Calculated properties

CoPt (I41/amd) by EAM (force field) → unit cell volume (8 atoms) 103.1 Å³, volume per atom 12.88 Å³
V2GaC (R-3m) by HSE → unit cell volume (hexagonal axes) 140.8 Å³, number of atoms in the cell 12
rhombohedral RbPaTe2 (R-3m, #166) by r2SCAN+rVV10 → unit cell volume (hexagonal axes, Z = 3) 444.7 Å³
CaY6ThCON6 (P4/mmm) by r2SCAN+rVV10 → conventional cell volume 241.1 Å³, number of formula units Z 1, volume per atom 15.07 Å³
InSBr (P21/m) by r²SCAN → volume of the conventional unit cell (Z = 2) 167.0 Å³
orthorhombic Sr3GeO (Pnma, #62) by GGA-PBEsol → unit-cell volume (20 atoms) 501.6 Å³
Ru2P2Se (P21) by r2SCAN+rVV10 → unit cell volume (Z = 16) 1217 Å³
RhTi2S4 (C2/m) by r²SCAN → unit-cell volume (14 atoms) 231.3 Å³